First-principles data

DFT-PBEsol gives rhombohedral LaSe2Tl [R-3m, No. 166] a volume of 30.8 Å³/atom.

DFT-r2SCAN predicts that orthorhombic CaPtSi (101) [Pnma, No. 62] (terminated by 2 Ca, with Pt beneath) has a surface energy of 0.78 J/m2.

DFT-r2SCAN predicts that hexagonal yttrium indate (11-20) [P63cm, No. 185] has an adsorption energy of whole H2 in r2SCAN of -0.14 eV.

r2SCAN+rVV10 predicts that tetragonal Ti5Si4(001) covered by tetragonal HfSiS(001) has a work of separation of 1.35 J/m², a shortest distance across of 2.35 Å and a contact potential of 1.10 eV.

DFT-r2SCAN predicts that orthorhombic HfMgO4Zn [Imma, No. 74] (for T = 600 K) has a median free path (heat carriers) of 42 nm, a median speed (heat carriers) of 3.1 km/s and a median lifetime (heat carriers) of 12 ps.

DFT-r2SCAN predicts that orthorhombic Au3GeY4 [Amm2, No. 38] has a volume of 23.8 Å³/atom.

DFT-r2SCAN predicts that tetragonal zinc difluoride (110) (F-terminated, with Zn2F2 beneath) has an outer atoms move out from slab middle (F) of -0.01 Å.

r2SCAN+rVV10 predicts that triclinic C16H16N2O [P-1, No. 2] has an energy above hull of 214 meV/atom, a cohesive energy of 4.98 eV/atom and a density of 1.40 g/cm³.

DFT-r2SCAN gives ZnV2Te2O10 [P-1] (at 600 K) a frequency below which heat is carried (50%) of 65 cm-1 and a frequency below which heat is carried (90%) of 561 cm-1.

r2SCAN+U predicts that monoclinic Bi2CrInO6 [P21/c, No. 14] has a mean spins with what they induce (Cr) of 3 μB.

SevenNet-0 (machine-learned potential) gives orthorhombic Ge2NbNi2Zr [Pmn21, No. 31] an energy of formation of -0.66 eV/atom.

DFT-HSE06 gives O_As-Se_As in gallium(III) arsenide (remark: the host may rearrange around O_As–Se_As(0)) a binding energy (positive if they attract) (Fermi level at mid-gap) of 0.26 eV and a binding energy (positive if they attract) (between neutral defects) of 1.30 eV.